DFT results

According to r²SCAN, YAg7Ga5 in Imm2 has a minimum Ga–Ga interatomic distance of 2.63 Å, a shortest Ag–Ga bond length of 2.67 Å, a minimum Ag–Ag interatomic distance of 2.83 Å and a shortest Y–Ag bond length of 3.13 Å.